Crystal  Space group  System  measured  Functional  Remark  Result
spinel Ni₂GeO₄  -  double counting: following, kelvin: 600  -  r2SCAN+DMFT at 600 K, paramagnetic  -  paramagnet's gap by DMFT 4.4 eV; paramagnet's largest lasting local moment along one axis by DMFT 1.88 μB; largest instantaneous local moment along one axis by DMFT 1.91 μB
Fe₃Al₈  C2/c  -  -  r2SCAN+DMFT at 600 K with a fixed double counting, paramagnetic  -  paramagnet's gap by DMFT 0.0 eV; mass enhancement by DMFT 1.20; electronic heat capacity coefficient γ by DMFT, per formula unit 7.3 mJ/(mol K²); largest instantaneous local moment along one axis by DMFT 1.62 μB; paramagnet's largest lasting local moment along one axis by DMFT 0.10 μB
Ni3AuH  Pm-3m  double counting: fixed, bands: pbesol, kelvin: 600  -  PBEsol+DMFT at 600 K with a fixed double counting, paramagnetic  -  paramagnet's gap by DMFT 0.0 eV; mass enhancement by DMFT 1.97; electronic heat capacity coefficient γ by DMFT, per formula unit 21.2 mJ/(mol K²); paramagnet's largest lasting local moment along one axis by DMFT 0.26 μB; largest instantaneous local moment along one axis by DMFT 1.01 μB
Ti₄GeC₂  Cmcm  -  -  PBEsol+DMFT at 600 K with a fixed double counting, paramagnetic  -  paramagnet's gap by DMFT 0.0 eV; mass enhancement by DMFT 1.15; electronic heat capacity coefficient γ by DMFT, per formula unit 8.8 mJ/(mol K²); largest instantaneous local moment along one axis by DMFT 1.58 μB; paramagnet's largest lasting local moment along one axis by DMFT 0.10 μB
Ti3TaN  Pm-3m  -  -  PBEsol+DMFT at 600 K with a fixed double counting, paramagnetic  -  paramagnet's gap by DMFT 0.0 eV; mass enhancement by DMFT 1.10; electronic heat capacity coefficient γ by DMFT, per formula unit 7.2 mJ/(mol K²); instantaneous local moment by DMFT 1.559 μB; lasting local moment by DMFT 0.00 μB
Ti3Tc2Sn  P4/mmm  -  -  PBEsol+DMFT at 600 K with a fixed double counting, paramagnetic  -  paramagnet's gap by DMFT 0.0 eV; mass enhancement by DMFT 1.14; electronic heat capacity coefficient γ by DMFT, per formula unit 5.0 mJ/(mol K²); largest instantaneous local moment along one axis by DMFT 1.65 μB; paramagnet's largest lasting local moment along one axis by DMFT 0.10 μB
Ti₇MnC₈  Fm-3m  double counting: fixed, bands: r2scan, kelvin: 600  -  r2SCAN+DMFT at 600 K with a fixed double counting, paramagnetic  -  paramagnet's gap by DMFT 0.0 eV; instantaneous local moment by DMFT 2.66 μB
FeCo4Ga5  P4/mmm  -  -  PBEsol+DMFT at 600 K with a fixed double counting, paramagnetic  -  paramagnet's gap by DMFT 0.0 eV; mass enhancement by DMFT 2.41; electronic heat capacity coefficient γ by DMFT, per formula unit 42.8 mJ/(mol K²); largest instantaneous local moment along one axis by DMFT 2.09 μB; lasting local moment by DMFT 1.41 μB
marcasite CoS₂  -  double counting: fixed, bands: r2scan, kelvin: 600  CoS2 (Pa-3): band gap = 0 eV (a metal, no gap)  r2SCAN+DMFT at 600 K with a fixed double counting, paramagnetic  -  paramagnet's gap by DMFT 0.0 eV
Co25Al4  I-43m  -  -  r2SCAN+DMFT at 600 K with a fixed double counting, paramagnetic  -  paramagnet's gap by DMFT 0.0 eV; largest instantaneous local moment along one axis by DMFT 1.57 μB; paramagnet's largest lasting local moment along one axis by DMFT 0.85 μB
Mn₂Ni₃Ga  C2/m  -  -  r2SCAN+DMFT at 600 K with a fixed double counting, paramagnetic  -  paramagnet's gap by DMFT 0.0 eV; largest instantaneous local moment along one axis by DMFT 3.73 μB; paramagnet's largest lasting local moment along one axis by DMFT 3.58 μB
Nb2VN3  P63/mmc  double counting: following, bands: r2scan, kelvin: 600  -  r2SCAN+DMFT at 600 K, paramagnetic  -  paramagnet's gap by DMFT 0.0 eV; paramagnet's largest lasting local moment along one axis by DMFT 1.38 μB; largest instantaneous local moment along one axis by DMFT 2.10 μB
Dy₃CoO₆  Cmc2₁  double counting: following, bands: pbesol, kelvin: 600  -  PBEsol+DMFT at 600 K with no U on the anions, paramagnetic  4f levels left out; 4f moments left out  paramagnet's gap by DMFT 1.5 eV; paramagnet's largest lasting local moment along one axis by DMFT 3.50 μB; largest instantaneous local moment along one axis by DMFT 3.56 μB
Mn₂CoAl  F-43m  -  -  r2SCAN+DMFT at 600 K with a fixed double counting, paramagnetic  -  paramagnet's gap by DMFT 0.0 eV; largest instantaneous local moment along one axis by DMFT 2.91 μB; lasting local moment by DMFT 2.46 μB
Zr₃Co₂Ni₂Sn₃  I-4m2  double counting: fixed, bands: r2scan, kelvin: 600  -  r2SCAN+DMFT at 600 K with a fixed double counting, paramagnetic  -  paramagnet's gap by DMFT 0.0 eV; paramagnet's largest lasting local moment along one axis by DMFT 1.25 μB; largest instantaneous local moment along one axis by DMFT 1.63 μB
full-Heusler Co₂HfSi  -  double counting: fixed, kelvin: 600  -  r2SCAN+DMFT at 600 K with a fixed double counting, paramagnetic  -  paramagnet's gap by DMFT 0.0 eV
Ti₃NbC₄  R-3m  double counting: fixed, bands: r2scan, kelvin: 600  -  r2SCAN+DMFT at 600 K with a fixed double counting, paramagnetic  -  paramagnet's gap by DMFT 0.0 eV; mass enhancement by DMFT 1.05; electronic heat capacity coefficient γ by DMFT, per formula unit 4.6 mJ/(mol K²); paramagnet's largest lasting local moment along one axis by DMFT 0.04 μB; largest instantaneous local moment along one axis by DMFT 1.63 μB
Ni₆Pt₅  P1  -  -  PBEsol+DMFT at 600 K with a fixed double counting, paramagnetic  -  paramagnet's gap by DMFT 0.0 eV; mass enhancement by DMFT 1.68; electronic heat capacity coefficient γ by DMFT, per formula unit 98.0 mJ/(mol K²); largest instantaneous local moment along one axis by DMFT 1.07 μB; paramagnet's largest lasting local moment along one axis by DMFT 0.36 μB
CoPd₂Be₃  P-3m1  double counting: fixed, bands: pbesol, kelvin: 600  -  PBEsol+DMFT at 600 K with a fixed double counting, paramagnetic  -  paramagnet's gap by DMFT 0.0 eV; mass enhancement by DMFT 1.35; electronic heat capacity coefficient γ by DMFT, per formula unit 4.5 mJ/(mol K²); paramagnet's largest lasting local moment along one axis by DMFT 0.14 μB; largest instantaneous local moment along one axis by DMFT 1.26 μB
Ni₂VGe  P6₃/mmc  double counting: fixed, bands: pbesol, kelvin: 600  -  PBEsol+DMFT at 600 K with a fixed double counting, paramagnetic  -  paramagnet's gap by DMFT 0.0 eV; mass enhancement by DMFT 1.47; electronic heat capacity coefficient γ by DMFT, per formula unit 13.1 mJ/(mol K²); paramagnet's largest lasting local moment along one axis by DMFT 0.56 μB; largest instantaneous local moment along one axis by DMFT 2.04 μB
Fe₃N₂S  Imm2  j: 0.95, double counting: fixed, bands: pbesol, kelvin: 600  -  PBEsol+DMFT at 600 K with J = 0.95 eV and a fixed double counting, paramagnetic  -  paramagnet's gap by DMFT 0.0 eV; paramagnet's largest lasting local moment along one axis by DMFT 2.63 μB; largest instantaneous local moment along one axis by DMFT 2.98 μB
Ti₂Ni  Fd-3m  double counting: fixed, bands: pbesol, kelvin: 600  -  PBEsol+DMFT at 600 K with a fixed double counting, paramagnetic  -  paramagnet's gap by DMFT 0.0 eV; mass enhancement by DMFT 1.20; electronic heat capacity coefficient γ by DMFT, per formula unit 15.3 mJ/(mol K²); paramagnet's largest lasting local moment along one axis by DMFT 0.30 μB; largest instantaneous local moment along one axis by DMFT 1.66 μB
Ni₂CrS₄  Cm  double counting: fixed, bands: pbesol, kelvin: 600  -  PBEsol+DMFT at 600 K with a fixed double counting, paramagnetic  -  paramagnet's gap by DMFT 0.0 eV; paramagnet's largest lasting local moment along one axis by DMFT 2.86 μB; largest instantaneous local moment along one axis by DMFT 3.16 μB
CrNb5O4  P4/mmm  double counting: following, bands: pbesol, kelvin: 600  -  PBEsol+DMFT at 600 K, paramagnetic  -  paramagnet's gap by DMFT 0.0 eV; mass enhancement by DMFT 1.12; electronic heat capacity coefficient γ by DMFT, per formula unit 11.8 mJ/(mol K²); lasting local moment by DMFT 0.12 μB; instantaneous local moment by DMFT 1.87 μB